Simulation summary

Calculations on Ca2Cu2HfS5 (C2/m) with HSE06 yield a unit cell volume (Z = 2) of 391.4 Å³. Calculations on AcLaTl$_{2}$Te$_{3}$Se (No. 6) with PET-OMat-S (machine-learned potential) yield a unit cell volume of 309.0 Å³, a number of atoms in the cell of 8 and a volume per atom of 38.63 Å³. Calculations on WC-type tantalum nitride with PBE yield a unit cell volume of 21.89 Å³, a number of formula units Z of 1 and a volume per atom of 10.94 Å³. Calculations on antimony tetroxide (SbO$_{2}$) (No. 33) with BLYP yield a unit cell volume (24 atoms) of 342.0 Å³. Calculations on ZnHgSn$_{2}$O$_{6}$ (zinc mercury tin oxide) (No. 146) with PBEsol yield a unit cell volume (hexagonal axes, 30 atoms) of 361.2 Å³. With r²SCAN, we obtain for intermetallic Fe$_{2}$Co$_{2}$Pd (No. 160) a unit cell volume (hexagonal axes, 15 atoms) of 185.3 Å³ and a volume per atom of 12.35 Å³. Calculations on Sc2MgZr4 (Cmmm) with r²SCAN yield a unit cell volume of 334.6 Å³ and a number of atoms in the cell of 14. With r²SCAN, we obtain for Sr2Bi2O2S3 (C2/m) a unit cell volume of 412.5 Å³, a number of atoms in the cell of 18 and a volume per atom of 22.91 Å³. With PET-OMat-S (machine-learned potential), we obtain for Ta2NbP3 (P-62m) a unit cell volume of 108.0 Å³, a number of atoms in the cell of 6 and a volume per atom of 17.99 Å³. Calculations on Cs$_{2}$Np$_{2}$O$_{7}$ (cesium neptunium oxide) (No. 139) with r²SCAN yield a unit cell volume (Z = 2) of 422.8 Å³ and a volume per atom of 19.22 Å³. With r²SCAN+rVV10, we obtain for Ge4Re3Te3 (Im-3m) a unit cell volume (Z = 4) of 759.2 Å³ and a volume per atom of 18.98 Å³. Calculations on Zn$_{2}$SiGeSe$_{6}$ (No. 146) with LDA yield a unit cell volume (hexagonal axes, 30 atoms) of 633.0 Å³. With PBEsol, we obtain for TaMoN$_{2}$ (tantalum molybdenum nitride) (No. 25) a unit cell volume of 41.09 Å³, a number of formula units Z of 1 and a volume per atom of 10.27 Å³. With PBEsol, we obtain for CoNiGeSi (No. 26) a unit cell volume of 98.49 Å³ and a number of atoms in the cell of 8. Calculations on sodium lutetium fluoride (NaLuF$_{4}$) (No. 36) with r²SCAN+rVV10 yield a unit cell volume of 388.3 Å³, a number of atoms in the cell of 24 and a volume per atom of 16.18 Å³. With PBEsol, we obtain for intermetallic RbNa$_{2}$ (No. 164) a unit cell volume of 307.6 Å³ and a number of formula units Z of 2.